Calculated properties

r2SCAN meta-GGA predicts that CsMgH3 (space group R-3m) has a unit-cell volume (hexagonal axes) of 748.3 Å³ and a number of atoms in the cell of 45.

PET-MAD-S 1.6 (machine-learned potential) predicts that WAu (space group Cmme) has a unit-cell volume of 133.2 Å³ and a number of formula units Z of 4.

PET-OMat-S (machine-learned potential) gives Sn2Pb3Si3 (space group P3m1) a unit-cell volume of 255.6 Å³ and a number of atoms in the cell of 8.

r2SCAN meta-GGA gives TiMo2Ir (space group F-43m) a unit-cell volume (16 atoms) of 242.7 Å³.

PBE+D3(BJ) predicts that WMo2VS8 (space group Pmm2) has a unit-cell volume of 204.1 Å³, a number of formula units Z of 1 and a volume per atom of 17.01 Å³.

DFT-LDA predicts that B4N2PAs (space group Pmm2) has a unit-cell volume (8 atoms) of 70.87 Å³ and a volume per atom of 8.859 Å³.

HSE06 hybrid DFT gives KMn15Se15I (space group Cm) a unit-cell volume of 1739 Å³ and a number of formula units Z of 2.

PET-OMat-S (machine-learned potential) predicts that V2Ti2O7 (space group C2/m) has a unit-cell volume (Z = 2) of 279.9 Å³ and a volume per atom of 12.72 Å³.

r2SCANh predicts that Hg2Pb3SnS6 (space group P3m1) has a unit-cell volume (12 atoms) of 289.8 Å³ and a volume per atom of 24.15 Å³.

Hartree-Fock predicts that MgHgZnSe3 (space group P3m1) has a unit-cell volume (6 atoms) of 168.3 Å³.

PET-OMat-S (machine-learned potential) gives Ni2Au3Al3 (space group P4mm) a unit-cell volume of 119.5 Å³, a number of formula units Z of 1 and a volume per atom of 14.94 Å³.

DFT (PBE) predicts that fcc indium has a unit-cell volume (4 atoms) of 108.4 Å³ and a volume per atom of 27.09 Å³.

r2SCAN+SOC gives HfTiZr2N (space group Pmmm) a unit-cell volume of 87.21 Å³, a number of atoms in the cell of 5 and a volume per atom of 17.44 Å³.

SG4 predicts that Sb3Se4 (space group P6_3/m) has a unit-cell volume (14 atoms) of 366.8 Å³ and a volume per atom of 26.20 Å³.

PET-OMAD-S (machine-learned potential) predicts that NaLiCl2 (space group P4/mmm) has a unit-cell volume (4 atoms) of 77.78 Å³ and a volume per atom of 19.45 Å³.

r2SCAN meta-GGA predicts that AlRuO3 (space group Pm-3m) has a unit-cell volume (Z = 1) of 57.50 Å³.

r2SCAN meta-GGA predicts that Ca5MnN5 (space group Pbcm) has a unit-cell volume of 662.2 Å³, a number of formula units Z of 4 and a volume per atom of 15.05 Å³.

r2SCAN+U gives NaCaCeCl6 (space group P-31c) a unit-cell volume (18 atoms) of 526.7 Å³.

DFT (PBEsol) predicts that W8CoPtSi2 (space group P422) has a unit-cell volume of 175.2 Å³ and a number of formula units Z of 1.

DFT-LDA predicts that Hg4SiGe3Se4 (space group Cm) has a unit-cell volume (24 atoms) of 552.2 Å³.

r2SCAN meta-GGA gives HoMn4Al8 (space group I4/mmm) a unit-cell volume (26 atoms) of 400.1 Å³.

r2SCAN meta-GGA gives CoPtNi2Al4 (space group P4mm) a unit-cell volume of 98.71 Å³ and a number of formula units Z of 1.

r2SCAN+rVV10 predicts that BaCu2GeS4 (space group P3121) has a unit-cell volume of 511.2 Å³, a number of atoms in the cell of 24 and a volume per atom of 21.30 Å³.

r2SCAN meta-GGA predicts that GaAlN2 (space group Cm) has a unit-cell volume of 174.2 Å³ and a number of formula units Z of 4.

r2SCAN meta-GGA predicts that FrRbAt2O6 (space group Pm) has a unit-cell volume of 191.3 Å³ and a number of atoms in the cell of 10.

PET-OMAD-S (machine-learned potential) predicts that Ir2RhTe8 (space group P-1) has a unit-cell volume of 265.0 Å³, a number of formula units Z of 1 and a volume per atom of 24.09 Å³.

r2SCAN meta-GGA gives Ti12SiN16 (space group I-43m) a unit-cell volume (Z = 2) of 580.6 Å³ and a volume per atom of 10.01 Å³.

DFT (PBEsol) predicts that Nb16N17 (space group I-4m2) has a unit-cell volume (Z = 2) of 696.3 Å³.

PET-OMAD-S (machine-learned potential) gives PtRhNiAl3 (space group Cmmm) a unit-cell volume of 313.4 Å³ and a number of formula units Z of 4.

r2SCAN meta-GGA gives CaAl4 (space group Fmmm) a unit-cell volume (20 atoms) of 419.7 Å³ and a volume per atom of 20.99 Å³.

PET-MAD-S 1.6 (machine-learned potential) gives dibarium nitride (space group R-3m) a unit-cell volume (hexagonal axes, 9 atoms) of 308.2 Å³.

r2SCAN meta-GGA predicts that Co3IrPd4 (space group P-3m1) has a unit-cell volume (Z = 2) of 216.2 Å³.